Computed values

RhBiAs (P21/c)
functional: r²SCAN
elastic tensor component C$_{44}$: 57.6 GPa
elastic tensor component C$_{55}$: 54.3 GPa
elastic tensor component C$_{66}$: 77.6 GPa
elastic tensor component C$_{15}$: 10.5 GPa
elastic tensor component C$_{25}$: -18.7 GPa
elastic tensor component C$_{35}$: -21.2 GPa

Sc$_3$PdGa$_2$ (P4/mmm)
functional: r²SCAN
elastic tensor component C$_{11}$: 131 GPa
elastic tensor component C$_{12}$: 80.9 GPa
elastic tensor component C$_{13}$: 78.0 GPa
elastic tensor component C$_{33}$: 122 GPa
elastic tensor component C$_{44}$: 61.1 GPa
elastic tensor component C$_{66}$: 64.5 GPa

Ti$_5$Nb$_2$Mo$_2$ (C2/m)
functional: r²SCAN
elastic tensor component C$_{46}$: 1.6 GPa

Na3V(SO4)3 (P-1)
functional: r2SCAN+U
elastic tensor component C$_{24}$: 3.3 GPa
elastic tensor component C$_{25}$: 0.2 GPa
elastic tensor component C$_{26}$: 5.6 GPa
elastic tensor component C$_{34}$: 9.4 GPa
elastic tensor component C$_{35}$: 5.6 GPa
elastic tensor component C$_{36}$: -2.1 GPa

CeCu2Si2 (I4/mmm)
functional: r²SCAN
elastic tensor component C$_{11}$: 215 GPa
elastic tensor component C$_{12}$: 46.2 GPa
elastic tensor component C$_{13}$: 75.1 GPa
elastic tensor component C$_{33}$: 198 GPa
elastic tensor component C$_{44}$: 90.9 GPa
elastic tensor component C$_{66}$: 68.0 GPa

Ti3TaZn2 (Pmmm)
functional: r²SCAN
elastic tensor component C$_{11}$: 190 GPa
elastic tensor component C$_{12}$: 106 GPa
elastic tensor component C$_{13}$: 78.9 GPa
elastic tensor component C$_{22}$: 156 GPa
elastic tensor component C$_{23}$: 123 GPa
elastic tensor component C$_{33}$: 160 GPa

SrZrSi$_2$O$_7$ (C2)
functional: r²SCAN
elastic tensor component C$_{46}$: 24.4 GPa

LaNi$_2$Sn (Pmma)
functional: r²SCAN
elastic tensor component C$_{44}$: 15.0 GPa
elastic tensor component C$_{55}$: 6.3 GPa
elastic tensor component C$_{66}$: 60.7 GPa